Computed values

Formula  Symmetry  System  experimental value  Theory  Remark  Result
cubic Ca3AlO  Pm-3m  -  -  PET-OMAD-S (machine-learned potential)  -  lowest optical phonon at the zone centre (negative if imaginary) 147.8 cm⁻¹; mean linear thermal expansion coefficient at 300 K 16.05 10⁻⁶/K; mean Grüneisen parameter at 300 K 1.457; heat capacity at constant pressure at 300 K 117.20 J/(mol K); entropy at 298.15 K 144.60 J/(mol K)
Y2AcS4  Cmcm  -  -  r2SCAN  -  energy above hull 2 meV/atom; cohesive energy 5.81 eV/atom; states at Fermi level 0.26 per eV per atom; unenhanced Sommerfeld coefficient 4.27 mJ/(mol K²); density 5.10 g/cm³; formation energy with spin-orbit coupling -2.437 eV/atom
α-B  -  -  B (phase not stated): heat capacity 11.4 J/(mol K) (300 K)  r2SCAN  -  isochoric heat capacity (50 K) 0.1 J/(mol K); isochoric heat capacity (100 K) 0.9 J/(mol K); isochoric heat capacity (200 K) 5.4 J/(mol K); isochoric heat capacity (298 K) 10.7 J/(mol K); isochoric heat capacity (600 K) 19.4 J/(mol K); isochoric heat capacity (1000 K) 22.7 J/(mol K)
cubic ZnRh2In  Fm-3m  -  -  PBEsol+DMFT  -  electronic heat capacity coefficient γ 3.564 mJ/(mol K²)
Y2FeGa6  -  (111) slab, ~15 Å thick, indexed on the ordered crystal's axes, outermost Ga replaced by Zn  -  PBEsol+DMFT  -  electronic heat capacity coefficient γ 31.671 mJ/(mol K²)
rhombohedral MnFe8  R-3  -  -  r2SCAN, harmonic  -  ratio of the lowest phonon gap's upper edge to its lower (1 if there is no gap) by r2SCAN 1; zero-point energy by r2SCAN 37.3 meV per atom; vibrational entropy at 298 K by r2SCAN 252.9 J/(mol K); harmonic heat capacity per volume at 298 K by r2SCAN 3.15 MJ/(m³·K)
rock-salt YAs  Fm-3m  -  -  PBEsol  -  mean linear thermal expansion coefficient at 300 K 9.829 10⁻⁶/K; mean Grüneisen parameter at 300 K 1.476; heat capacity at constant pressure at 300 K 48.04 J/(mol K); entropy at 298.15 K 66.96 J/(mol K)
LiSmEu2O4  Pnma  -  -  r2SCAN  -  energy above hull 18 meV/atom; states at Fermi level 0.15 per eV per atom; unenhanced Sommerfeld coefficient 2.80 mJ/(mol K²); density 7.66 g/cm³; net moment without the 4f moments of Sm 14 μB per formula unit
ZnSc4N3  P63/mmc  -  -  r2SCAN, harmonic, at constant volume  -  harmonic heat capacity at 298 K by r2SCAN 160.0 J/(mol K)
orthorhombic Sc5Sb  Cmmm  -  -  r2SCAN  -  energy above hull 94 meV/atom; cohesive energy 4.14 eV/atom; states at Fermi level 0.94 per eV per atom; unenhanced Sommerfeld coefficient 13.26 mJ/(mol K²); density 4.08 g/cm³; formation energy with spin-orbit coupling -0.355 eV/atom
orthorhombic MnSe2O5  Pbcn  -  -  r2SCAN+U  -  vibrational entropy (50 K) 17.6 J/(mol K); vibrational entropy (100 K) 56.0 J/(mol K); vibrational entropy (200 K) 128.0 J/(mol K); vibrational entropy (298 K) 184.8 J/(mol K); vibrational entropy (600 K) 304.8 J/(mol K); vibrational entropy (1000 K) 401.6 J/(mol K)
orthorhombic EuAuIn  Pnma  -  -  r2SCAN  -  energy above hull 0.0 meV/atom; cohesive energy 3.44 eV/atom; states at Fermi level 0.60 per eV per atom; unenhanced Sommerfeld coefficient 4.23 mJ/(mol K²); density 10.24 g/cm³; formation energy with spin-orbit coupling -0.795 eV/atom
V2TaGe6  C222  on the lattice of Hf2TaGe6  -  PBEsol+DMFT  -  electronic heat capacity coefficient γ 21.708 mJ/(mol K²)
tetragonal ordered PtSe0.5S0.5  P-4m2  -  -  r2SCAN  -  vibrational entropy (50 K) 7.8 J/(mol K); vibrational entropy (100 K) 21.8 J/(mol K); vibrational entropy (200 K) 45.4 J/(mol K); vibrational entropy (298 K) 62.6 J/(mol K); vibrational entropy (600 K) 95.6 J/(mol K); vibrational entropy (1000 K) 120.6 J/(mol K)
CaCuN  P42/mmc  -  -  PBEsol  -  entropy at 298.15 K 77.40 J/(mol K)
Ca2YAgAu2In3  Amm2  -  -  r2SCAN  -  energy above hull 8 meV/atom; cohesive energy 3.49 eV/atom; states at Fermi level 0.62 per eV per atom; unenhanced Sommerfeld coefficient 13.14 mJ/(mol K²); density 8.03 g/cm³; formation energy with spin-orbit coupling -0.703 eV/atom
monoclinic NiAgSe3(010) surface  C2/m  film 5.8 angstroms in thickness  -  PBEsol+DMFT  -  electronic heat capacity coefficient γ 4.600 mJ/(mol K²)
tetragonal LaFeCuSi2  I-4m2  -  -  r2SCAN  -  energy above hull 51 meV/atom; cohesive energy 4.90 eV/atom; states at Fermi level 0.46 per eV per atom; unenhanced Sommerfeld coefficient 5.45 mJ/(mol K²); density 6.09 g/cm³
amorphous GeSbSeS (atomic ratio Ge:Sb:Se:S = 7:35:8:50)  -  -  -  r2SCAN+rVV10  a learned potential made the glass  vibrational entropy at 300 K 4.52 k_B per atom; zero-point energy 32.0 meV/atom
cubic Sc4PS3  Pm-3m  -  -  r2SCAN  -  mean linear thermal expansion coefficient at 300 K 11.13 10⁻⁶/K; mean Grüneisen parameter at 300 K 1.697; heat capacity at constant pressure at 300 K 184.00 J/(mol K); entropy at 298.15 K 200.64 J/(mol K)
tetragonal TaCo4Al3  I4/mmm  -  -  PBEsol+DMFT  -  electronic heat capacity coefficient γ 37.512 mJ/(mol K²)
monoclinic ZrNbSe4  C2/m  -  -  r2SCAN+rVV10  -  energy above hull 60 meV/atom; cohesive energy 5.16 eV/atom; states at Fermi level 0.40 per eV per atom; unenhanced Sommerfeld coefficient 5.70 mJ/(mol K²); density 5.85 g/cm³
tetragonal Ga2MoO6  P42/mnm  -  -  r2SCAN, harmonic, at constant volume  -  harmonic heat capacity at 298 K by r2SCAN 167.4 J/(mol K)
trigonal LiThSnP3  P-3m1  -  -  r2SCAN+rVV10, harmonic, at constant volume  -  harmonic heat capacity at 298 K by r2SCAN 135.0 J/(mol K)
cubic CoNiZnGe  F-43m  -  -  PBEsol+DMFT  -  electronic heat capacity coefficient γ 13.044 mJ/(mol K²)
triclinic CuCo2(PO4)2  P-1  -  -  r2SCAN+U  -  vibrational entropy (50 K) 12 J/(mol K); vibrational entropy (100 K) 51 J/(mol K); vibrational entropy (200 K) 139 J/(mol K); vibrational entropy (298 K) 217 J/(mol K); vibrational entropy (600 K) 394 J/(mol K); vibrational entropy (1000 K) 546 J/(mol K)
tetragonal Pt4Pd6LiAu  I4/mmm  -  -  PBEsol+DMFT  -  electronic heat capacity coefficient γ 40.36 mJ/(mol K²)
BaPd2Au10  Fmmm  -  -  r2SCAN  -  energy above hull 25 meV/atom; cohesive energy 3.67 eV/atom; states at Fermi level 0.29 per eV per atom; unenhanced Sommerfeld coefficient 9.0 mJ/(mol K²); density 15.4 g/cm³; formation energy with spin-orbit coupling -0.248 eV/atom
Au3In with Pb on 2 of 6 In sites  -  -  -  r2SCAN  it fails the test of stability  volume change on forming from the elements -2.26 %; heat of formation -0.0934 eV/atom; energy above competing phases 0.018 eV/atom
rhombohedral YScO3  R-3  -  -  a learned potential, harmonic, on a structure that the potential relaxed and DFT didn't  -  ratio of the lowest phonon gap's upper edge to its lower (1 if there is no gap) by a learned potential 1; zero-point energy by a learned potential 65.1 meV per atom; vibrational entropy at 298 K by a learned potential 89.5 J/(mol K)
trigonal MgPdTeO6  P-31c  -  -  r2SCAN  -  isochoric heat capacity (50 K) 14.4 J/(mol K); isochoric heat capacity (100 K) 51.3 J/(mol K); isochoric heat capacity (200 K) 117.9 J/(mol K); isochoric heat capacity (298 K) 159.3 J/(mol K); isochoric heat capacity (600 K) 204.3 J/(mol K); isochoric heat capacity (1000 K) 216.9 J/(mol K)
rhombohedral Mo3Se4  R-3  -  Sommerfeld coefficient 44 mJ/(mol K²) for Mo6Se8 (Chevrel, heat capacity)  PBEsol+DMFT  -  electronic heat capacity coefficient γ 9.408 mJ/(mol K²)